DFT results

## La3Ru3Zn8 (Immm)
DFT (r2SCAN) results
nearest-neighbour bond length d(Ru–Zn): 2.52 Å
nearest-neighbour bond length d(La–Ru): 2.93 Å
nearest-neighbour bond length d(La–Zn): 3.08 Å

## Br2Cl4Cs2Se (I4/mmm)
r2SCAN+rVV10 results
nearest-neighbour bond length d(Se–Cl): 2.42 Å
nearest-neighbour bond length d(Se–Br): 2.58 Å
nearest-neighbour bond length d(Cs–Cl): 3.65 Å

## Al2Br8Co (C2/m)
r2SCAN+U+rVV10 results
nearest-neighbour bond length d(Al–Br): 2.26 Å
nearest-neighbour bond length d(Co–Br): 2.59 Å

## Cs2F6Li2Ni (C2/m)
r2SCAN+U results
nearest-neighbour bond length d(Li–F): 1.87 Å
nearest-neighbour bond length d(Ni–F): 2.00 Å
nearest-neighbour bond length d(Cs–F): 2.97 Å

## Ni2SnZr2 (P4/mbm)
DFT (r2SCAN) results
NN Ni–Ni separation: 2.50 Å
nearest-neighbour bond length d(Zr–Ni): 2.67 Å
nearest-neighbour bond length d(Ni–Sn): 2.80 Å

## AsLa6S2Se3 (C2/m)
r2SCAN+rVV10 results
nearest-neighbour bond length d(La–S): 2.93 Å
nearest-neighbour bond length d(La–As): 2.98 Å
nearest-neighbour bond length d(La–Se): 3.05 Å

## Heusler GeMnPd2
DFT (r2SCAN) results
nearest-neighbour bond length d(Pd–Ge): 2.68 Å
nearest-neighbour bond length d(Pd–Mn): 2.68 Å

## Ac2O6TiZn (P4mm)
DFT (r2SCAN) results
nearest-neighbour bond length d(Ti–O): 1.91 Å
nearest-neighbour bond length d(Zn–O): 1.98 Å
nearest-neighbour bond length d(Ac–O): 2.77 Å

## dicobalt nitride (Pnnm)
DFT (r2SCAN) results
nearest-neighbour bond length d(Co–N): 1.87 Å

## Cs2NaS4Sb (Fddd)
r2SCAN+rVV10 results
nearest-neighbour bond length d(Sb–S): 2.35 Å
nearest-neighbour bond length d(Na–S): 2.68 Å
nearest-neighbour bond length d(Cs–S): 3.62 Å

## F9FrNi2Ra2 (R3m)
r2SCAN+U results
nearest-neighbour bond length d(Ni–F): 1.96 Å
nearest-neighbour bond length d(Ra–F): 2.80 Å
nearest-neighbour bond length d(Fr–F): 3.00 Å

## AlCrPt6 (P4/mmm)
DFT (r2SCAN) results
nearest-neighbour bond length d(Pt–Al): 2.74 Å
NN Pt–Pt separation: 2.74 Å
nearest-neighbour bond length d(Cr–Pt): 2.76 Å

## LaZrF7 (P21)
DFT (r2SCAN) results
nearest-neighbour bond length d(Zr–F): 2.01 Å
nearest-neighbour bond length d(La–F): 2.32 Å

## Y6PdSe2S3 (C2/m)
DFT (r2SCAN) results
nearest-neighbour bond length d(Y–S): 2.74 Å
nearest-neighbour bond length d(Y–Pd): 2.80 Å
nearest-neighbour bond length d(Y–Se): 2.88 Å

## Co2SnY2 (Cmmm)
DFT (r2SCAN) results
NN Co–Co separation: 2.24 Å
nearest-neighbour bond length d(Co–Sn): 2.85 Å
nearest-neighbour bond length d(Y–Co): 2.93 Å

## C16H15ClN2OS (P-1)
r2SCAN+rVV10 results
nearest-neighbour bond length d(C–Cl): 1.74 Å